* tetragonal LaRhBi₂ in P4/nmm: r2SCAN+rVV10 volume dependence of the magnetic moment, ∂ln m/∂ln V 1.47, incompressibility K 68.9 GPa
* monoclinic GaAl₃As₂PSb in Pm, +1% biaxial strain in the (001) plane, other dimensions held: HSE06 computed direct gap E_g,dir 0.909 eV, strain energy 2.564 meV atom⁻¹, mean in-plane stress (negative in compression) 1.688 GPa
* monoclinic NaClO₄·H₂O in C2/c: r2SCAN shifted to the HSE06 gap refractive index at 589 nm in a direction 41° from the a axis 1.48, refractive index along the b axis at 589 nm 1.51, 589 nm refractive index for polarization 21° off the c-axis 1.51
* MoNi8 in I4/mmm, (100) surface, no spin: PBEsol work function φ 4.92 eV
* trigonal TlBiMnCl₆ in P-31c: r2SCAN+U+rVV10 magnitude of the Mn spin magnetic moment with spin-orbit coupling 4.50 Bohr magnetons
* V2MoRh in P4/mmm: r2SCAN + SOC orbital moment of V for c-axis magnetisation -0.003 Bohr magnetons, orbital moment of V for a-axis magnetisation -0.003 Bohr magnetons
* a-Se₄₂Ge₃₀Te₁₈P₁₀: r2SCAN+rVV10 (remark: a learned potential made the glass) volumetric mass density 4.56 g cm⁻³
* tetragonal Mg in I4/mmm, (101) facet, Mg-terminated, with Mg beneath: r²SCAN direction-averaged surface stress (tensile positive) 1.2 N/m
* tetragonal MgZnS₂ in P-4m2, CB electrons: r2SCAN + SOC absolute Seebeck coefficient S(T = 300 K) at doping level N = 1e+18 cm⁻³ -310 μV/K, absolute Seebeck coefficient S(T = 300 K) at doping level N = 1e+19 cm⁻³ -134 μV/K, absolute Seebeck coefficient S(T = 300 K) at doping level N = 1e+20 cm⁻³ -36 μV/K
* 2H-CuAlO2 in P63/mmc, Cr on Cu's site: r2SCAN with HSE06 band edges number of unpaired electrons in the +1 charge state 4, number of unpaired electrons in the 0 charge state 5, number of unpaired electrons in the -1 charge state 4
* tetragonal Al₅P₄As in I-4m2, at 4 GPa: PBEsol (remark: without LO-TO splitting) highest phonon wavenumber at q = 0 (without LO–TO splitting) 487 cm^-1
* Ti3VSe6 in R-3: r2SCAN + SOC magnetocrystalline anisotropy K -0.15 MJ/m³, magnetic anisotropy energy (MAE) -0.20 meV per magnetic atom, spin magnetization 0.06 T